DFT-r2SCAN predicts that triclinic La4Zr3O12 (No. 2) has a B0 of 149 GPa.